DFT results

Within DFT-r2SCAN, FeO2 [I-42d] is found to have a volume of the conventional unit cell (12 atoms) of 178.0 Å³.

Within r²SCAN+rVV10, MgNi2O3 [Immm] is found to have a cell volume V (Z = 2) of 108.2 Å³.

Within PBEsol+D3, Cs3ClI2 [P-3m1] is found to have a volume of the unit cell (Z = 1) of 300.9 Å³ and a volume per atom of 50.15 Å³.

Within DFT-HSE06, Li2SO4·H2O [P2_1, No. 4] is found to have a volume of the conventional unit cell of 209.6 Å³ and a number of formula units Z of 2.

Within DFT-HSE06, CdPbSTe [Pmm2, No. 25] is found to have a conventional cell volume (Z = 1) of 121.6 Å³.

Within DFT-r2SCAN, Sr3RuFe2Se9 [P-3m1] (remark: doubtful) is found to have a volume of the conventional unit cell of 365.5 Å³, a number of atoms in the cell of 15 and a volume per atom of 24.37 Å³.

Ba2Zn2SiSn [P-6m2, No. 187] was studied in PBEsol+D3, where its cell volume equals 166.0 Å³, its number of formula units Z equals 1 and its volume per atom equals 27.66 Å³.

K2Au2GeSe4 [Fddd] was studied in MACE-MPA-0+D3(BJ) (machine-learned potential), where its unit-cell volume (Z = 8) equals 1997 Å³.

Within PET-OMat-S (machine-learned potential), TiNi2Al9 [P-1, No. 2] is found to have a cell volume V (Z = 1) of 177.8 Å³.

Within DFT-PBE, La2CI2 [P-3m1, No. 164] is found to have a unit-cell volume (Z = 1) of 174.7 Å³ and a volume per atom of 34.93 Å³.

CaCu2O4 [Cmmm] was studied in DFT-r2SCAN, where its cell volume (Z = 2) equals 175.4 Å³ and its volume per atom equals 12.53 Å³.

rock-salt GeS was studied in RPBE, where its unit cell volume (Z = 4) equals 168.4 Å³.

SrAl2Se4 [Cccm, No. 66] was studied in DFT-r2SCAN, where its unit cell volume equals 759.1 Å³ and its number of atoms in the cell equals 28.

Within PET-OMat-S+D3(BJ) (machine-learned potential), In3AlSb4 [Pm, No. 6] is found to have a unit cell volume of 267.7 Å³ and a number of formula units Z of 1.

Ba2RuNbO6 [Fm-3m, No. 225] was studied in DFT-PBE, where its unit cell volume equals 540.2 Å³, its number of atoms in the cell equals 40 and its volume per atom equals 13.50 Å³.

Within DFT-r2SCAN, AgCuCdSnSe4 [I-4, No. 82] is found to have a volume of the conventional unit cell (Z = 2) of 419.5 Å³ and a volume per atom of 26.22 Å³.